Calculated properties

Task: estimate the DFT (r2SCAN) result for lithium indium tungsten oxide (LiInW<sub>2</sub>O<sub>8</sub>) (C2/c, No. 15).
Answer: per-axis rms displacement of Li atoms from equilibrium at 298 K 0.143 Å, per-axis rms displacement of In atoms from equilibrium at 298 K 0.074 Å, per-axis rms displacement of W atoms from equilibrium at 298 K 0.068 Å and per-axis rms displacement of O atoms from equilibrium at 298 K 0.086 Å